Task: estimate the r2SCAN+U result for hexagonal lithium manganese borate (P-6) (T = 600 K).
Answer: median mean free path of heat-carrying phonons 12 nm, median phonon group velocity (heat-carrying modes) 3.9 km s⁻¹ and median lifetime of heat-carrying phonons 3.1 ps

Q: What does DFT (r2SCAN) give for tetragonal tin molybdenum oxide (SnMoO4) (I4_1md) (T = 600 K)?
A: The median mean free path of heat-carrying phonons is 34 nm, the median phonon group velocity (heat-carrying modes) is 3.7 km s⁻¹ and the median lifetime of heat-carrying phonons is 8.3 ps.

Q: What does DFT (r2SCAN) give for trigonal strontium zinc palladium fluoride (SrZnPdF6) (P312) (T = 300 K)?
A: The median mean free path of heat-carrying phonons is 17 nm, the median phonon group velocity (heat-carrying modes) is 2.2 km s⁻¹ and the median lifetime of heat-carrying phonons is 7.8 ps.

Q: What does DFT (r2SCAN) give for cubic lanthanum indium gallium oxide (La3In2Ga3O12) (Ia-3d) (T = 300 K)?
A: The median mean free path of heat-carrying phonons is 120 nm, the median phonon group velocity (heat-carrying modes) is 3.0 km s⁻¹ and the median lifetime of heat-carrying phonons is 29 ps.

Task: estimate the r2SCAN+rVV10 result for tetragonal AgGeInS4 (I-4) (T = 600 K).
Answer: median mean free path of heat-carrying phonons 18 nm, median phonon group velocity (heat-carrying modes) 1.7 km s⁻¹ and median lifetime of heat-carrying phonons 9.6 ps

Q: What does r2SCAN+rVV10 give for Rb2MnSe2 (Ibam) (at 300 K)?
A: The median mean free path of heat-carrying phonons is 12 nm, the median phonon group velocity (heat-carrying modes) is 1.5 km s⁻¹ and the median lifetime of heat-carrying phonons is 6.5 ps.

Task: estimate the r2SCAN+U result for ZnNiFe4O8 (R3m) (at 300 K).
Answer: median mean free path of heat-carrying phonons 30 nm, median phonon group velocity (heat-carrying modes) 3.5 km s⁻¹ and median lifetime of heat-carrying phonons 6.3 ps

Q: What does r2SCAN+rVV10 give for orthorhombic AsGeS (Pnna) (T = 600 K)?
A: The median mean free path of heat-carrying phonons is 33 nm, the median phonon group velocity (heat-carrying modes) is 2.1 km s⁻¹ and the median lifetime of heat-carrying phonons is 17 ps.

Task: estimate the DFT (r2SCAN) result for monoclinic Ge7Si9 (Pm) (T = 600 K).
Answer: median mean free path of heat-carrying phonons 270 nm, median phonon group velocity (heat-carrying modes) 3.3 km s⁻¹ and median lifetime of heat-carrying phonons 67 ps

Q: What does r2SCAN+rVV10 give for monoclinic bismuth diselenide (C2/m) (T = 600 K)?
A: The median mean free path of heat-carrying phonons is 11 nm, the median phonon group velocity (heat-carrying modes) is 1.5 km s⁻¹ and the median lifetime of heat-carrying phonons is 6.6 ps.

Task: estimate the DFT (r2SCAN) result for monoclinic calcium tin oxide (Ca2Sn3O8) (C2/m) (T = 600 K).
Answer: median mean free path of heat-carrying phonons 29 nm, median phonon group velocity (heat-carrying modes) 3.2 km s⁻¹ and median lifetime of heat-carrying phonons 7.7 ps

Q: What does DFT (r2SCAN) give for orthorhombic europium gallium oxide (Eu3GaO6) (Cmc2_1) (T = 300 K)?
A: The median mean free path of heat-carrying phonons is 73 nm, the median phonon group velocity (heat-carrying modes) is 2.7 km s⁻¹ and the median lifetime of heat-carrying phonons is 20 ps.

Q: What does r2SCAN+rVV10 give for triclinic indium selenide (InSe3) (P1) (T = 300 K)?
A: The median mean free path of heat-carrying phonons is 14 nm, the median phonon group velocity (heat-carrying modes) is 1.5 km s⁻¹ and the median lifetime of heat-carrying phonons is 8.6 ps.

Q: What does r2SCAN+U give for NaCr3O8 (C2/m) (at 300 K)?
A: The median mean free path of heat-carrying phonons is 6.9 nm, the median phonon group velocity (heat-carrying modes) is 2.7 km s⁻¹ and the median lifetime of heat-carrying phonons is 2.5 ps.

Q: What does DFT (r2SCAN) give for aluminogermanate sodalite Al3BrGe3Na4O12 (T = 300 K)?
A: The median mean free path of heat-carrying phonons is 100 nm, the median phonon group velocity (heat-carrying modes) is 2.5 km s⁻¹ and the median lifetime of heat-carrying phonons is 33 ps.

Task: estimate the r2SCAN+rVV10 result for orthorhombic sodium silver antimonide (Na2AgSb) (Cmcm) (T = 300 K).
Answer: median mean free path of heat-carrying phonons 20 nm, median phonon group velocity (heat-carrying modes) 1.8 km s⁻¹ and median lifetime of heat-carrying phonons 10 ps